Task: estimate the rev-vdW-DF2 result for TaNbMo2Se8 in Cm.
Answer: volume of the unit cell 507.5 Å³ and number of atoms in the cell 24